2L-CaB₂Se₆ was studied in r²SCAN+rVV10 (remark: this method failed a lab check: work of separation), where its work of adhesion equals 0.343 J/m^2.
P-3m1 SnSe2(0001) on P3121 Te(10-10) was studied in r²SCAN+rVV10 with HSE06 band edges, where its valence band offset (SnSe₂ relative to Te) equals -1.28 eV and its conduction band offset (SnSe₂ relative to Te) equals -0.42 eV.